First-principles data

| Crystal | Space group | Functional | Calculated difference between the lowest direct gap and the fundamental band gap in mBJ [eV] |
|---|---|---|---|
| HgCrF8 | R-3 | mBJ | 0.00 |